First-principles data

Q: What does dielectric-dependent PBE0 give for the GaN–amorphous Ga0.7La0.3O1.29N0.14 interface (remark: a learned potential made the glass)?
A: The theoretical insulator bandgap Eg is 4.656 eV.

Q: What does DD-RSH-CAM give for Lu-site Mg in LuTaO4 (No. 88)?
A: The ε(-1/+1) − Ev is 1.91 eV and the Ec − ε(-1/+1) is 5.33 eV.

Task: estimate the DFT (r2SCAN) result for Y3NiGe3 (C2/m).
Answer: N(EF) 0.50 per eV per atom

Q: What does PBEsol+D3 give for Se substituting for S (2-fold site) in SbAsS3 (Pnma) (1 in 24)?
A: The theoretical largest eigenvalue gap in the neighborhood of the Fermi level is 1.202 eV and the theoretical electronic gap between occupied and empty levels is 1.202 eV.
When SbAsS3 (amorphous) is measured, the optical gap is 1.93 eV (film, 298 K, indirect allowed Tauc fit, as-prepared, optical transmission).

Q: What does DFT (r2SCAN) give for Ti4MoTe4 (No. 87)?
A: The ρ_calc is 6.40 g/cm3.

Task: estimate the r2SCAN with HSE06 band edges result for a H vacancy in K4(H2P2O7)2·H2O (No. 15) (site 8f at 0.09 0.3 0.65, in the growth that favours it most) (remark: further charges may be stable).
Answer: defect formation energy of the 0 charge state for EF at the valence band edge 1.77 eV and defect formation energy of the -1 charge state for EF at the valence band edge 3.61 eV

Task: estimate the r2SCAN+rVV10 with HSE06 band edges result for 1L-Mo0.75W0.25Se2/1L-MoSe2 (remark: this method failed a lab check: barrier for holes).
Answer: VBO (MoSe2 relative to Mo0.75W0.25Se2) -0.102 eV

Q: What does mTASK give for LiNbO2 (No. 194) (-3% uniaxial strain along [1-100])?
A: The directionally averaged hole effective mass (harmonic mean) is 0.685 mₑ.